Simulation summary

When Cmcm NaAlF4(010) on Ia-3 In2O3(110) is calculated with r2SCAN+rVV10 with HSE06 band edges, the ΔEv (NaAlF4 relative to In2O3) is -3.32 eV and the ΔEc (NaAlF4 relative to In2O3) is 3.37 eV.
When the Si2N2O(110) (Cmc21)/Mg2SiO4(010) (Pnma) interface is calculated with r2SCAN+rVV10 with HSE06 band edges, the ΔEv (Si2N2O relative to Mg2SiO4) is 1.58 eV and the ΔEc (Si2N2O relative to Mg2SiO4) is 1.45 eV.
When the OsSi(110) (P213)/SiO2(10-11) (P3221) interface, coincidence cell 2 is calculated with r2SCAN+rVV10 with HSE06 band edges, the ΔEv (OsSi relative to SiO2) is 4.53 eV and the ΔEc (OsSi relative to SiO2) is -2.54 eV.
When the GeTe(110) (Fm-3m)/BN(110) (F-43m) interface is calculated with r2SCAN+rVV10 with HSE06 band edges, the ΔEv (GeTe relative to BN) is 3.46 eV and the ΔEc (GeTe relative to BN) is -2.05 eV.
We ran r2SCAN+rVV10 with HSE06 band edges on the Sr3SiO(010) (Pnma)/Si2CN4(100) (Aea2) interface and found that its ΔEv (Sr3SiO relative to Si2CN4) is 3.29 eV and its ΔEc (Sr3SiO relative to Si2CN4) is -1.80 eV.
We ran r2SCAN+rVV10 with HSE06 band edges on the MoS2(0001) (R3m)/Cu2HgSiTe4(103) (I-42m) interface and found that its ΔEv (MoS2 relative to Cu2HgSiTe4) is -0.73 eV and its ΔEc (MoS2 relative to Cu2HgSiTe4) is -0.02 eV.
We ran r2SCAN+rVV10 with HSE06 band edges on the SiGe(110) (F-43m)/MgTiO3(01-12) (R-3) interface and found that its ΔEv (SiGe relative to MgTiO3) is 4.16 eV and its ΔEc (SiGe relative to MgTiO3) is -0.10 eV.
When Pm-3m ScF3(110) on F-43m InP(110) is calculated with r2SCAN+rVV10 with HSE06 band edges, the ΔEv (ScF3 relative to InP) is -5.54 eV and the ΔEc (ScF3 relative to InP) is 1.87 eV.
When the MoSe2(0001) (P63/mmc)/MgAl2Se4(0001) (R-3m) interface is calculated with r2SCAN+rVV10 with HSE06 band edges, the ΔEv (MoSe2 relative to MgAl2Se4) is 0.02 eV and the ΔEc (MoSe2 relative to MgAl2Se4) is -0.53 eV.
When I-42d AgGaSe2(101) on I-42d AgInS2(101) is calculated with r2SCAN+rVV10 with dielectric-dependent hybrid r2SCAN band edges (remark: not checked against measurements), the ΔEv (AgGaSe2 relative to AgInS2) is 0.38 eV and the ΔEc (AgGaSe2 relative to AgInS2) is 0.22 eV.
When the AgAlS2(110) (I-42d)/MgSiAs2(110) (I-42d) interface is calculated with r2SCAN+rVV10 with HSE06 band edges (remark: not checked against measurements), the ΔEv (AgAlS2 relative to MgSiAs2) is -1.23 eV and the ΔEc (AgAlS2 relative to MgSiAs2) is 0.20 eV.
When the AlAs(110) (F-43m)/InGaP2(112) (P-4m2) [zincblende (110)] interface is calculated with r2SCAN+rVV10 (remark: not checked against measurements), the ΔEv (AlAs relative to InGaP2) is -0.19 eV and the ΔEc (AlAs relative to InGaP2) is 0.10 eV.
When I4/mmm CaO2(001) on Fd-3m Si(111), fit 3 is calculated with r2SCAN+rVV10 with HSE06 band edges, the ΔEv (CaO2 relative to Si) is -1.06 eV and the ΔEc (CaO2 relative to Si) is 2.94 eV.
We ran r2SCAN+rVV10 with HSE06 band edges on the ZnWO4(111) (P2/c)/ZrO2(11-1) (P21/c) interface and found that its ΔEv (ZnWO4 relative to ZrO2) is -0.158 eV and its ΔEc (ZnWO4 relative to ZrO2) is -1.01 eV.
We ran r2SCAN+rVV10 with HSE06 band edges on the MgMoN2(0001) (P63/mmc)/BaCu2O2(100) (I41/amd) interface and found that its ΔEv (MgMoN2 relative to BaCu2O2) is 2.01 eV and its ΔEc (MgMoN2 relative to BaCu2O2) is 0.71 eV.
We ran r2SCAN+rVV10 with HSE06 band edges on R-3m Ge4As2Te7(0001) on P63/mmc MoTe2(0001) and found that its ΔEv (Ge4As2Te7 relative to MoTe2) is 0.75 eV and its ΔEc (Ge4As2Te7 relative to MoTe2) is -0.29 eV.
We ran r2SCAN+rVV10 with HSE06 band edges on the K2S(110) (Fm-3m)/Mg3BN3(10-10) (P63/mmc) interface and found that its ΔEv (K2S relative to Mg3BN3) is -0.615 eV and its ΔEc (K2S relative to Mg3BN3) is 0.162 eV.
When the CdGeAs2(101) (I-42d)/CuInSe2(101) (I-42d) interface, coincidence cell 2 is calculated with HSE06 hybrid DFT (remark: this method missed its lab check), the ΔEv (CdGeAs2 relative to CuInSe2) is 0.64 eV and the ΔEc (CdGeAs2 relative to CuInSe2) is 0.36 eV.
When I41/amd NbBO4(110) on P-31m SrSb2O6(11-20) is calculated with r2SCAN+rVV10 with HSE06 band edges, the ΔEv (NbBO4 relative to SrSb2O6) is 0.731 eV and the ΔEc (NbBO4 relative to SrSb2O6) is 0.179 eV.
When I4/mcm SrS2(112) on Pnnm InS(010) is calculated with r2SCAN+rVV10 with HSE06 band edges, the ΔEv (SrS2 relative to InS) is 0.67 eV and the ΔEc (SrS2 relative to InS) is 1.15 eV.
When the BaMg2Bi2(0001) (P-3m1)/SnO2(101) (P42/mnm) interface, coincidence cell 3 is calculated with r2SCAN+rVV10 with HSE06 band edges, the ΔEv (BaMg2Bi2 relative to SnO2) is 3.12 eV and the ΔEc (BaMg2Bi2 relative to SnO2) is 0.842 eV.
When the InSb(110) (F-43m)/PbTe(110) (Fm-3m) interface, coincidence cell 2 is calculated with r2SCAN+rVV10 with HSE06 band edges, the ΔEv (InSb relative to PbTe) is 0.396 eV and the ΔEc (InSb relative to PbTe) is 0.0996 eV.
We ran r2SCAN+rVV10 with HSE06 band edges on the Y2GeO5(20-1) (C2/c)/Si(110) (Fd-3m) interface and found that its ΔEv (Y2GeO5 relative to Si) is -3.93 eV and its ΔEc (Y2GeO5 relative to Si) is 0.81 eV.
We ran r2SCAN+rVV10 with HSE06 band edges on the PbSe(100) (Fm-3m)/Bi2OS2(001) (P4/nmm) interface and found that its ΔEv (PbSe relative to Bi2OS2) is 0.905 eV and its ΔEc (PbSe relative to Bi2OS2) is 0.276 eV.